First-principles data

formula  space group  system  theory  remark  result
Ba4Ga4SnSe12  P-421c  -  r2SCAN+rVV10  -  density of states effective mass for electrons 0.97 m_0; Nc at 300 K 2.4e+19 cm⁻³; energy of the next conduction band above the lowest one 0.10 eV; hole effective mass mp* 4.1 m_0; mh* (DOS) 8.6 m_0; effective density of states at the valence band edge at 300 K 6.3e+20 cm⁻³
ZrTaZn  Imma  -  DFT-r2SCAN  -  N(E) within ~0.2 eV of EF 0.877 states/eV per atom; direction-averaged Drude plasma frequency 3.171 eV; directionally averaged resistivity–mean free path product 16.49 10⁻¹⁶ Ω m²
triclinic Al1 Bi1 Br6  P-1, no. 2  free carriers (electrons)  r2SCAN+SOC  -  S at carrier concentration 1e+18 cm⁻³ and T = 900 K -685 μV/K; S at carrier concentration 1e+19 cm⁻³ and T = 900 K -486 μV/K; S at carrier concentration 1e+20 cm⁻³ and T = 900 K -287 μV/K; S at carrier concentration 1e+21 cm⁻³ and T = 900 K -72 μV/K
Pd3S (001)/AlGaN2 (100) [wurtzite (11-20)]  -  -  r2SCAN+rVV10  -  minimum interfacial distance 2.14 angstrom
Pd2AgZn9  P4/mmm  -  DFT-r2SCAN  -  real part ε1 of the complex permittivity for 633 nm light -14; imaginary part of the relative permittivity at 633 nm 15
rhombohedral B1 Ga3 P4  R3m, no. 160  +2% axial strain along [0001] at fixed cross-section  r2SCAN+D3(BJ)-ATM  doubtful  ⟨ε∞⟩ 9.685; long-wavelength index of refraction (isotropic average) 3.112
monoclinic As1 Co1 Hf2  P2_1/m, no. 11  -  DFT-r2SCAN  -  Bader volume averaged over Hf sites 14.4 Å³; Bader volume averaged over Co sites 17.9 Å³; Bader volume averaged over As sites 21.7 Å³
monoclinic La1 Na3 S6 Tb2  C2/m, no. 12  -  DFT-r2SCAN  -  5d orbital population per La atom (occupied states) 1.8; 4f orbital population per La atom (occupied states) 0.2; La 4f-band center vs. VBM (occupied states) -0.81 eV; 5d orbital population per Tb atom (occupied states) 1.8; 3p orbital population per S atom (occupied states) 4.9; S 3p-band center vs. VBM (occupied states) -1.31 eV
triclinic C2H8Cl2N4O2Zn  P-1, no. 2  -  r2SCAN+rVV10  -  Zn-site Vzz 2.28 ×10²¹ V/m²; EFG asymmetry (Zn) 0.40; absolute value of the nuclear quadrupole coupling constant of zinc 6.72 MHz; highest NQR transition frequency for Zn 1.96 MHz
monoclinic K3 O3 S1 V1  P2_1/m, no. 11  -  DFT-r2SCAN  -  convex hull distance ΔE_hull 0.0 meV per atom; atomisation energy per atom 4.51 eV atom⁻¹; crystal density 2.49 g/cc
tetragonal Ge1 La2 Pt4 Zn3  P-4m2, no. 115  -  DFT-r2SCAN  -  volume-normalised absorption cross-section of a small spherical particle in water over 400–700 nm 19 μm²/μm³; volume-normalised absorption cross-section of a small spherical particle in water over 700–1350 nm 5.6 μm²/μm³
half-Heusler VCoSn  -  -  DFT-HSE06  without LO-TO splitting  top zone-centre optical mode 274 cm⁻¹
cubic Ba4 O12 Pb1 Zr3  Im-3m, no. 229  -  DFT-r2SCAN  -  mean atomic volume 15.1 Å³ per atom
tetragonal Al2 Co1 Cr1 Ir2 Zr2  P-4m2, no. 115  -  DFT-r2SCAN  -  4d orbital population per Zr atom (occupied states) 3.2; band center ε_4d − EF of occupied Zr states -3.04 eV; 3d orbital population per Cr atom (occupied states) 5.0; band center ε_3d − EF of occupied Cr states -2.47 eV; 3d orbital population per Co atom (occupied states) 7.8; band center ε_3d − EF of occupied Co states -2.12 eV
P42/nmc HfO2(001) on C2/c Y2GeO5(110)  -  -  r2SCAN+rVV10 with HSE06 band edges  -  barrier height for holes going from the film to the substrate -0.658 eV; barrier height for electrons going from the substrate to the film -0.215 eV
monoclinic Mg3 O4 Zn1  Cm, no. 8  Mg vacancy migration, ion charge: 2, path: the easiest  r2SCAN on a learned potential's paths  -  barrier height for migration 1.23 eV